DFT results

## RbBiS2 in R-3m
GGA-PBE results
unit-cell volume (hexagonal axes, Z = 3): 353.6 Å³

## ZrW2AlC4 in C2/m
SevenNet-0 (machine-learned potential) results
unit-cell volume (Z = 2): 176.9 Å³

## YNi4Zn in Cmmm
r²SCAN results
unit-cell volume: 164.5 Å³
number of atoms in the cell: 12

## C10H6Br2O2 in P21/c
r2SCAN+rVV10 results
unit-cell volume: 958.4 Å³
number of formula units Z: 4

## Mn3Ir13 in Amm2
GGA-PBEsol results
remark: not the ground state
unit-cell volume: 435.5 Å³
number of formula units Z: 2
volume per atom: 13.61 Å³

## Zr3SnO8 in I-42m
GGA-PBE results
unit-cell volume: 280.2 Å³
number of formula units Z: 2

## C12H14O4S in P2_1
r2SCAN+rVV10 results
unit-cell volume: 574.1 Å³
number of atoms in the cell: 62

## ScAsTe in P4/nmm
optB86b-vdW results
unit-cell volume: 131.6 Å³
number of atoms in the cell: 6